| Formula | Symmetry | Theory | Result |
|---|---|---|---|
| Pr2SiO4Te | Pbcm | r2SCAN meta-GGA | elastic stiffness constant C11 220 GPa; elastic stiffness constant C12 88.0 GPa; elastic stiffness constant C13 67.3 GPa; elastic stiffness constant C22 172 GPa; elastic stiffness constant C23 71.0 GPa; elastic stiffness constant C33 185 GPa |
| Pt2ZrScCa | I-4m2, no. 119 | r2SCAN meta-GGA | elastic stiffness constant C11 137 GPa; elastic stiffness constant C12 83.2 GPa; elastic stiffness constant C13 86.7 GPa; elastic stiffness constant C33 143 GPa; elastic stiffness constant C44 24.2 GPa; elastic stiffness constant C66 45.8 GPa |
| Sc8P3NS4 | R-3m, no. 166 | r2SCAN meta-GGA | elastic stiffness constant C11 213 GPa; elastic stiffness constant C12 55.1 GPa; elastic stiffness constant C13 64.8 GPa; elastic stiffness constant C33 191 GPa; elastic stiffness constant C44 87.7 GPa; elastic stiffness constant C14 -17.2 GPa |
| PdRhV | Cmcm, no. 63 | r2SCAN meta-GGA | elastic stiffness constant C11 345 GPa; elastic stiffness constant C12 170 GPa; elastic stiffness constant C13 148 GPa; elastic stiffness constant C22 331 GPa; elastic stiffness constant C23 148 GPa; elastic stiffness constant C33 357 GPa |
| Ba2Ru2Si2C | C2/m | r2SCAN meta-GGA | elastic stiffness constant C11 163 GPa; elastic stiffness constant C12 41.2 GPa; elastic stiffness constant C13 34.8 GPa; elastic stiffness constant C22 134 GPa; elastic stiffness constant C23 37.6 GPa; elastic stiffness constant C33 81.1 GPa |
| ZnGeF4 | P-1, no. 2 | r²SCAN+rVV10 | elastic stiffness constant C11 62.9 GPa; elastic stiffness constant C12 29.6 GPa; elastic stiffness constant C13 11.7 GPa; elastic stiffness constant C22 75.0 GPa; elastic stiffness constant C23 21.1 GPa; elastic stiffness constant C33 42.8 GPa |
| Ca6Mg5Al2Si11O36 | P1 | r2SCAN meta-GGA | elastic stiffness constant C24 -16.9 GPa; elastic stiffness constant C25 -8.1 GPa; elastic stiffness constant C26 7.2 GPa; elastic stiffness constant C34 -14.0 GPa; elastic stiffness constant C35 -15.3 GPa; elastic stiffness constant C36 -1.5 GPa |
| In5PtPdSr | Imm2, no. 44 | r2SCAN meta-GGA | elastic stiffness constant C44 32.1 GPa; elastic stiffness constant C55 28.6 GPa; elastic stiffness constant C66 37.7 GPa |
| Au2Sb3 | R-3m | r²SCAN+rVV10 | elastic stiffness constant C11 115 GPa; elastic stiffness constant C12 54.1 GPa; elastic stiffness constant C13 61.9 GPa; elastic stiffness constant C33 98.0 GPa; elastic stiffness constant C44 41.8 GPa; elastic stiffness constant C14 24.4 GPa |
| CaNiAsN | P4/nmm | r2SCAN meta-GGA | elastic stiffness constant C11 174 GPa; elastic stiffness constant C12 68.8 GPa; elastic stiffness constant C13 78.0 GPa; elastic stiffness constant C33 230 GPa; elastic stiffness constant C44 70.2 GPa |
| Bi3Ca8Sb3 | C2, no. 5 | r²SCAN+rVV10 | elastic stiffness constant C44 16.3 GPa; elastic stiffness constant C55 27.9 GPa; elastic stiffness constant C66 15.2 GPa; elastic stiffness constant C15 0.0 GPa; elastic stiffness constant C25 1.0 GPa; elastic stiffness constant C35 -4.5 GPa |
| La6PTe3S2 | C2/m, no. 12 | r²SCAN+rVV10 | elastic stiffness constant C46 24.7 GPa |
| WBaS4 | P21/c, no. 14 | r²SCAN+rVV10 | elastic stiffness constant C11 67.7 GPa; elastic stiffness constant C12 16.0 GPa; elastic stiffness constant C13 20.3 GPa; elastic stiffness constant C22 56.3 GPa; elastic stiffness constant C23 10.4 GPa; elastic stiffness constant C33 52.0 GPa |
| Gd10C4Cl17 | P-1 | r²SCAN+rVV10 | elastic stiffness constant C44 9.3 GPa; elastic stiffness constant C55 12.9 GPa; elastic stiffness constant C66 11.9 GPa; elastic stiffness constant C14 0.5 GPa; elastic stiffness constant C15 0.1 GPa; elastic stiffness constant C16 -3.2 GPa |
| Sc2Te2S2O13 | P-1, no. 2 | r2SCAN meta-GGA | elastic stiffness constant C11 86.7 GPa; elastic stiffness constant C12 39.7 GPa; elastic stiffness constant C13 -1.5 GPa; elastic stiffness constant C22 92.3 GPa; elastic stiffness constant C23 8.1 GPa; elastic stiffness constant C33 115 GPa |
| Al2Y6ON | Fm-3m, no. 225 | r2SCAN meta-GGA | elastic stiffness constant C11 182 GPa; elastic stiffness constant C12 45.6 GPa; elastic stiffness constant C44 64.0 GPa |
| Rb3Ca2H7 | I4/mmm | r2SCAN meta-GGA | elastic stiffness constant C11 47.3 GPa; elastic stiffness constant C12 8.8 GPa; elastic stiffness constant C13 9.2 GPa; elastic stiffness constant C33 41.7 GPa; elastic stiffness constant C44 12.7 GPa; elastic stiffness constant C66 16.5 GPa |
| dicalcium germanide (Ca2Ge) | Pnma, no. 62 | r2SCAN meta-GGA | elastic stiffness constant C44 21.2 GPa; elastic stiffness constant C55 21.5 GPa; elastic stiffness constant C66 34.8 GPa |
| calcium hydrogen difluoride (Ca(HF2)2) | Fddd, no. 70 | r2SCAN meta-GGA | elastic stiffness constant C44 23.0 GPa; elastic stiffness constant C55 15.1 GPa; elastic stiffness constant C66 47.0 GPa |
| AlMn8Ti3 | P3m1, no. 156 | r2SCAN meta-GGA | elastic stiffness constant C11 183 GPa; elastic stiffness constant C12 10.8 GPa; elastic stiffness constant C13 19.0 GPa; elastic stiffness constant C33 215 GPa; elastic stiffness constant C44 74.7 GPa; elastic stiffness constant C14 1.4 GPa |
| In12MgLa3 | P4/mmm, no. 123 | r2SCAN meta-GGA | elastic stiffness constant C11 79.5 GPa; elastic stiffness constant C12 42.0 GPa; elastic stiffness constant C13 38.5 GPa; elastic stiffness constant C33 72.0 GPa; elastic stiffness constant C44 35.0 GPa; elastic stiffness constant C66 28.7 GPa |
| SrCaZn2F8 | I-4 | r2SCAN meta-GGA | elastic stiffness constant C16 13.6 GPa |
| Sn6AuPd3 | R-3m, no. 166 | r2SCAN meta-GGA | elastic stiffness constant C11 124 GPa; elastic stiffness constant C12 80.0 GPa; elastic stiffness constant C13 67.5 GPa; elastic stiffness constant C33 152 GPa; elastic stiffness constant C44 26.2 GPa; elastic stiffness constant C14 1.5 GPa |
| MoV2Ti2 | C2/m, no. 12 | r2SCAN meta-GGA | elastic stiffness constant C46 12.3 GPa |